Simulation summary

Ba2O4Ta [I4/mmm, tetragonal], external pressure of 6 GPa by DFT (r2SCAN) => lowest Γ-point phonon frequency excluding acoustic modes (imaginary reported as negative) 99.52 cm⁻¹